Calculated properties

DFT (r2SCAN) run on Ta2IrCu (I4/mmm, tetragonal) finished: orientation-averaged ρλ product = 8.969 10⁻¹⁶ Ω m², ab-plane ρ × λ = 8.762 10⁻¹⁶ Ω m², bulk resistivity × MFP, c direction = 9.414 10⁻¹⁶ Ω m², Poisson's ratio (Hill) = 0.367
DFT (r2SCAN) run on NiAg3 (P-6m2, hexagonal) finished: orientation-averaged ρλ product = 8.778 10⁻¹⁶ Ω m², ab-plane ρ × λ = 7.929 10⁻¹⁶ Ω m², bulk resistivity × MFP, c direction = 11.17 10⁻¹⁶ Ω m²
DFT (r2SCAN) run on AgCuGa (P3m1, trigonal) finished: orientation-averaged ρλ product = 7.947 10⁻¹⁶ Ω m², ab-plane ρ × λ = 7.371 10⁻¹⁶ Ω m², bulk resistivity × MFP, c direction = 9.422 10⁻¹⁶ Ω m², Poisson's ratio (Hill) = 0.389, longitudinal wave velocity of the polycrystalline aggregate = 3.957 km s⁻¹, shear sound speed (polycrystalline) = 1.684 km s⁻¹
DFT-PBEsol run on InAuPdGe (P3m1, trigonal) finished: orientation-averaged ρλ product = 10.51 10⁻¹⁶ Ω m², ab-plane ρ × λ = 9.538 10⁻¹⁶ Ω m², bulk resistivity × MFP, c direction = 13.18 10⁻¹⁶ Ω m², Poisson's ratio (Hill) = 0.442
DFT-PBEsol run on MoRu2Al (P4/mmm, tetragonal) finished: orientation-averaged ρλ product = 10.27 10⁻¹⁶ Ω m², ab-plane ρ × λ = 11.82 10⁻¹⁶ Ω m², bulk resistivity × MFP, c direction = 8.131 10⁻¹⁶ Ω m², Poisson's ratio (Hill) = 0.326, longitudinal wave velocity of the polycrystalline aggregate = 6.447 km s⁻¹, shear sound speed (polycrystalline) = 3.274 km s⁻¹
DFT-PBEsol run on CoRuAl2 (P4/mmm, tetragonal), m/n superlattice, m = 1, n = 1 finished: orientation-averaged ρλ product = 9.775 10⁻¹⁶ Ω m², ab-plane ρ × λ = 9.436 10⁻¹⁶ Ω m², bulk resistivity × MFP, c direction = 10.53 10⁻¹⁶ Ω m², Poisson's ratio (Hill) = 0.258, longitudinal wave velocity of the polycrystalline aggregate = 7.054 km s⁻¹, shear sound speed (polycrystalline) = 4.031 km s⁻¹
DFT-PBEsol run on TiAgRu2 (I-4m2, tetragonal) finished: orientation-averaged ρλ product = 11.40 10⁻¹⁶ Ω m², ab-plane ρ × λ = 9.789 10⁻¹⁶ Ω m², bulk resistivity × MFP, c direction = 16.97 10⁻¹⁶ Ω m², Poisson's ratio (Hill) = 0.321
DFT (r2SCAN) run on ZrTaC2 (P4/mmm, tetragonal) finished: orientation-averaged ρλ product = 10.02 10⁻¹⁶ Ω m², ab-plane ρ × λ = 10.36 10⁻¹⁶ Ω m², bulk resistivity × MFP, c direction = 9.398 10⁻¹⁶ Ω m², Poisson's ratio (Hill) = 0.201, longitudinal wave velocity of the polycrystalline aggregate = 7.412 km s⁻¹, shear sound speed (polycrystalline) = 4.532 km s⁻¹